Simulation summary

r²SCAN+U, at the ground state's structure predicts that alpha-gadolinium metaborate has a Ce(III) 5d level depth below EC (est.) of 0.52 eV.